Task: estimate the TM result for Cu$_2$HgSbS$_4$ (Fmm2).
Answer: density of states within about 0.4 eV of the Fermi level 0.321 states/eV per atom

Q: What does rMS-RPBEl give for AlNi$_{12}$P$_3$ (P4/mmm)?
A: The density of states within about 0.4 eV of the Fermi level is 0.760 states/eV per atom.

Task: estimate the vdW-DF-cx result for AlHf$_2$SiGe (Cm).
Answer: density of states within about 0.4 eV of the Fermi level 0.391 states/eV per atom

Task: estimate the PBEsol+SOC result for TiVNb2S8 (P-3m1).
Answer: density of states within about 0.4 eV of the Fermi level 0.536 states/eV per atom, largest spin moment on one atom 0.965 μB and largest orbital moment on one atom, in size 0.009 μB

Task: estimate the MS-B86bl result for AgCu$_2$Ti$_3$S$_8$ (R-3m).
Answer: density of states within about 0.4 eV of the Fermi level 0.372 states/eV per atom

Q: What does r2SCAN+rVV10 give for Pt substituting for Pd in PdV$_7$ (I4/mmm) (1 of 4 replaced)?
A: The density of states within about 0.4 eV of the Fermi level is 0.951 states/eV per atom.

Q: What does BEEF-vdW give for a neutral Ti-site vacancy (7-fold site) in CoIr$_2$Ti$_4$ (R-3m) (28 atoms per supercell)?
A: The density of states within about 0.4 eV of the Fermi level is 0.915 states/eV per atom, the spin polarisation near the Fermi level is 2.53 % and the largest spin moment on one atom is 0.354 μB.

Q: What does optB88-vdW give for Ti substituting for Nb in Nb2Rh9Zn (P4/mmm) (25% Ti)?
A: The density of states within about 0.4 eV of the Fermi level is 0.877 states/eV per atom.

Task: estimate the PBEsol result for a neutral Zr antisite on the Cu site in ZnCu$_4$Zr (F-43m) (24 atoms per supercell).
Answer: density of states within about 0.4 eV of the Fermi level 0.483 states/eV per atom

Task: estimate the r2SCAN result for PdNiGe$_2$O$_8$ (Imm2) (remark: doubtful: the average over energy may be far from the value at the Fermi level itself, and can even change the other way).
Answer: density of states within about 0.4 eV of the Fermi level 0.212 states/eV per atom

Task: estimate the PBEsol result for a neutral Ga-on-Zr antisite (site 1 of 2) in Zr4AuGaN2 (P-6m2) (32-atom cell).
Answer: density of states within about 0.4 eV of the Fermi level 0.483 states/eV per atom

Q: What does rev-vdW-DF2 give for TiIn$_2$Te$_3$ (P2$_1$/m)?
A: The density of states within about 0.4 eV of the Fermi level is 0.562 states/eV per atom.

Task: estimate the PBEsol result for Cd substituting for Sc in cubic scandium mononitride (1 of 27 replaced).
Answer: density of states within about 0.4 eV of the Fermi level 0.133 states/eV per atom

Task: estimate the HSE12s result for MnPd4Ni (P-1).
Answer: density of states within about 0.4 eV of the Fermi level 0.332 states/eV per atom, spin polarisation near the Fermi level -11.56 % and largest spin moment on one atom 4.533 μB

Q: What does HSE06 give for CoAl$_7$MoTa$_2$ (Cm)?
A: The density of states within about 0.4 eV of the Fermi level is 0.286 states/eV per atom.

Task: estimate the v2-sregTM result for Ti2Se3Te (P-6m2) (-1.2% uniaxial strain along [0001]).
Answer: density of states within about 0.4 eV of the Fermi level 0.613 states/eV per atom